At the PBEsol level, MAX-phase Zr2InN shows an average surface energy γ_avg of the Wulff particle of 1.73 J/m2, a fraction of the Wulff shape covered by the predominant {hkl} family of 44.8 %, an equilibrium morphology flatness of 1, an elongation of the equilibrium crystal habit of 1.2, a sphericity of the Wulff shape of 0.93 and a formation energy at a particle size of 5 nm of -0.985 eV per atom.
At the r²SCAN+rVV10 level, ZnMnIn4S8 (space group Cm) (for T = 300 K) shows a 50% thermal conductivity accumulation frequency at 100 nm grain size of 54 cm^-1 and a 90% thermal conductivity accumulation frequency at 100 nm grain size of 96 cm^-1.
At the r²SCAN with HSE06 band edges level, a Sc-site vacancy in YSc2N3 (space group P-3m1) (optimal growth conditions for forming the defect) (remark: further charges may be stable) shows a ΔE_f(q = +3) with the Fermi energy at the VBM of 6.24 eV, a ΔE_f(q = +2) with the Fermi energy at the VBM of 6.58 eV, a ΔE_f(q = +1) with the Fermi energy at the VBM of 7.26 eV and a ΔE_f(q = -3) with the Fermi energy at the VBM of 7.67 eV.
At the HSE06 level, Cs3RbAu2P2 (space group Pm) ((001) biaxial strain, ε_∥ = +3%, ε_⊥ = 0) shows a calculated band gap of 1.4 eV.
According to r²SCAN+rVV10 with HSE06 band edges, Ti5Si3 (10-10) (P63/mcm) on BN (110) (F-43m) (remark: this method failed a lab check: a barrier's change between two metals on one substrate) has an n-type Schottky barrier of 2.73 eV and a p-type Schottky barrier of 3.07 eV.
At the r2SCAN level, Sc3Ag8 (space group C2/m) shows an interband contribution to ε_2 at 3 eV of 10 and an interband contribution to ε_2 at 5 eV of 6.1.
At the r²SCAN+rVV10 level, NaLiTlBr3 (space group P21/m) shows a magnitude of the Li quadrupole coupling constant of 0.035 MHz, a highest Li NQR frequency of 0.018 MHz, a Tl-site V_zz of 5.76 ×10²¹ V/m² and a (V_xx − V_yy)/V_zz at the Tl site of 0.43.
At the r2SCAN level, YZn on α-Ga2O3(0001) shows an areal energy density of the interface of -6.27 J/m2.
At the HSE06 level, W on In's site next to a vacancy of In in bixbyite In2O3 (space group Ia-3) (remark: the host may rearrange around W_In–v_In(+3)) shows a metastable (+3/+2) thermodynamic transition level above the valence band edge of 1.41 eV and a metastable (+3/+2) thermodynamic transition level below the conduction band edge of 1.19 eV.
According to r²SCAN+rVV10, Ge3Sb2O9 (space group P63/m) has an occupation n_4s per Ge atom of 0.5, a band center ε_4s − E_VBM of occupied Ge states of -8.33 eV, an occupation n_4p per Ge atom of 1.0, a band center ε_4p − E_VBM of occupied Ge states of -4.98 eV, an occupation n_5s per Sb atom of 1.6 and a band center ε_5s − E_VBM of occupied Sb states of -5.56 eV.
At the PBEsol+DMFT level, TiRu2Ni (space group I-4m2) shows a maximum dynamically screened moment of a d shell in the paramagnetic state of 0.151 μ_B, a maximum short-time (τ = 0) d-shell moment of 1.582 μ_B and an effective mass enhancement of 1.234.
At the HSE06+SOC level, conduction electrons in SrZnHf2N4 (space group Cmcm) shows a thermoelectric power at room temperature and a carrier density of 1e+18 cm⁻³ of -429 μV K⁻¹, a thermoelectric power at room temperature and a carrier density of 1e+19 cm⁻³ of -236 μV K⁻¹ and a thermoelectric power at room temperature and a carrier density of 1e+20 cm⁻³ of -82 μV K⁻¹.
According to r²SCAN+rVV10, Ba6AsPo2I3 (space group C2/m) has a volume per atom of 43 Å³/atom.
At the r2SCAN level, Au8In3Sn (space group Cm) shows a Fermi-level density of states of 0.34 per eV per atom.
At the r²SCAN+rVV10 level, Pnma Sb2Se3(100) on P63/mmc LaSeF(10-10) shows a work of separation of 0.200 J/m2, a minimum interfacial distance of 2.64 angstrom and an interfacial dipole energy of -0.127 eV.
At the HSE06 level, eta-AuSn4 (space group Ccce) (-0.8% isotropic strain within the (010) plane) shows a calculated band gap of 0.0 eV.
According to r2SCAN, Ca2AlSi2 (space group Immm) has an unscreened Drude plasma frequency ħω_p of 3.98 eV, a minimum principal-axis bare plasma energy ħω_p,min of 1.98 eV, a first (lowest) plasmon energy of 13.76 eV, a solar absorptance of an opaque sample of 50 % and a width of the hyperbolic frequency range of 0.53 eV.
At the r²SCAN with HSE06 band edges level, a N-on-O substitution in pyrite-type stannic oxide (space group Pa-3) (optimal growth conditions for forming the defect) (remark: further charges may be stable) shows a formation energy (E_F = E_g/2) of 2.44 eV.
According to r2SCAN, Zn6As5 (space group R-3c) has a product of resistivity and electron mean free path along the least favourable axis of 31.0 ×10⁻¹⁶ Ω m².
At the r²SCAN+rVV10 level, ordered NBr0.5Cl0.5 (space group C2/c) shows a ΔE_f of -0.1 eV per atom.
According to OFR2, CaY2Ag2Au (space group I4mm) has a mean density of states in a window of roughly ±0.4 eV centred on E_F of 0.653 states/eV per atom.
According to r2SCAN, ZnSnSbAs (space group Cc) has a volume per atom of 28 Å³/atom.
According to HSE06, Cs2NaNiF6 (space group C2/m) has a largest magnitude of the magnetisation integrated over one Ni-centred atomic sphere of 0.84 μ_B.
According to r2SCAN, MoN2 (space group P-6m2) (+1.5% biaxial strain in the (0001) plane) has a strain-induced change in total energy of 8.158 meV/atom and an average in-plane stress (tensile positive) of 9.410 GPa.